Calculated properties

r2SCAN+rVV10 run on CsMgNpTe3 (Cmcm) finished: cohesive energy = 3.82 eV/atom, density = 5.58 g/cm³, formation energy with spin-orbit coupling = -1.245 eV/atom
AFQMC run on TlPF4 (C2) finished: cohesive energy = 3.749 eV/atom
AFQMC run on β-quartz GeO2 (P6222) finished: cohesive energy = 4.906 eV/atom [measured: GeO2 (phase not stated): cohesive energy 340.9 kcal/mol]
AFQMC run on RbCsCaH4 (I4mm) finished: cohesive energy = 2.255 eV/atom
r2SCAN meta-GGA run on Zr2FePdBi2 (I-42d) finished: cohesive energy = 4.53 eV/atom, density = 9.96 g/cm³, formation energy with spin-orbit coupling = -0.366 eV/atom
r2SCAN+rVV10 run on RbLiNp2Te4 (Cmcm) finished: cohesive energy = 4.14 eV/atom, density = 6.46 g/cm³, formation energy with spin-orbit coupling = -1.251 eV/atom
r2SCAN meta-GGA run on ordered Ba0.4Sr0.1Ca0.5 (P4/mmm) finished: cohesive energy = 1.99 eV/atom, density = 2.59 g/cm³
r2SCAN meta-GGA run on ordered Ba0.75Sr0.125Ca0.125 (Amm2) finished: cohesive energy = 2.02 eV/atom, density = 3.18 g/cm³
AFQMC run on AlHCl (I4/mmm) finished: cohesive energy = 2.749 eV/atom
r2SCAN meta-GGA run on La4PdPt (P4/mcc) finished: cohesive energy = 4.91 eV/atom, density = 8.05 g/cm³
r2SCAN meta-GGA run on SrNpN3 (C2/m) finished: cohesive energy = 5.27 eV/atom, density = 8.20 g/cm³, formation energy with spin-orbit coupling = -1.204 eV/atom
r2SCAN meta-GGA run on MnFe2Al3 (Pmmm) finished: cohesive energy = 4.14 eV/atom, density = 5.21 g/cm³
r2SCAN+rVV10 run on Ba5As3 (C2/m) finished: cohesive energy = 3.77 eV/atom, density = 5.05 g/cm³
AFQMC run on strontium carbide (C2/m) finished: cohesive energy = 5.732 eV/atom